Compound & Space group & Theory & Remark & Result \\
\hline
HgSe & Cmcm, orthorhombic & optB86b-vdW & - & net moment 0.00 μB/formula unit \\
monoclinic Na2CO3 & - & r²SCAN & - & total spin moment 0.00 μB/formula unit \\
La2NiGa10 & I4/mmm, tetragonal & r²SCAN+rVV10 & - & net magnetisation per formula unit 0.00 Bohr magnetons \\
Hf2VS6 & R-3, rhombohedral & r²SCAN+D3(BJ) & another spin order may be lower & total magnetic moment per formula unit 1.00 μB \\
CsMnI3 & P63/mmc, hexagonal & r²SCAN+rVV10 & - & magnetic moment 0.00 μB per formula unit \\
Ca7MgNb8F48 & P-1, triclinic & r²SCAN & the magnetic order is undecided & magnetic moment 8.00 μB/formula unit \\
MgMo2Se4 & Fd-3m, cubic & r²SCAN & not the ground state & total spin moment 6.00 μB/formula unit \\
Ti4Ge2C3 & P-3m1, trigonal & r²SCAN & - & magnetic moment 0.00 μB per formula unit \\
SrLaPtAs & R3m & r²SCAN+rVV10 & - & magnetic moment 0.00 μB/formula unit \\
BaSc2TiReRuGe & P4/nmm, tetragonal & r²SCAN & - & magnetic moment per formula unit 0.00 μB \\
NaGa4 & I4/mmm & HSE & - & magnetic moment per formula unit 0.00 μB \\
TaW3Co8 & P-4m2 & HSE12 & another spin order may be lower & total magnetic moment 19.29 μB/formula unit \\
Zr2NiRu & P4/mmm, tetragonal & r²SCAN & - & net moment per formula unit 0.00 μB \\
ZrPdCu & I4mm, tetragonal & r²SCAN & - & magnetic moment 0.00 μB per formula unit \\
Fe2HfSi2 & Pbcm & vdW-DF-C09 & other calculations of this phase find no net moment & total magnetic moment 0.91 μB per formula unit \\
NdYBI2Br6 & C2, monoclinic & r²SCAN & 4f moments left out & total magnetic moment 0.00 μB/formula unit \\
Y4MgW2O12 & C2/m, monoclinic & r²SCAN & - & net moment 0.00 μB/formula unit \\
Ba2NbO2F4 & I4/mmm, tetragonal & GGA-PBEsol & the magnetic order is undecided & net magnetisation per formula unit 0.69 Bohr magnetons \\
MgAl3NOF12 & Pmm2, orthorhombic & r²SCAN+rVV10 & - & magnetic moment 0.00 μB/formula unit \\
Cs5LaBi4Te10 & Cmcm & r²SCAN+rVV10 & - & total magnetic moment per formula unit 0.00 μB \\
GaNbI8 & Cmcm, orthorhombic & r²SCAN+U & - & magnetic moment 0.00 μB/formula unit \\
AgCuO2 & P2/m, monoclinic & r²SCAN+U & - & magnetic moment 0.00 μB per formula unit \\
L21 ScPt2Sn & - & GGA-PBE & - & magnetic moment 0.00 μB per formula unit \\
Zn3Mn3Se2Te4 & P3m1, trigonal & vdW-DF & another spin order may be lower & magnetic moment 14.71 μB per formula unit \\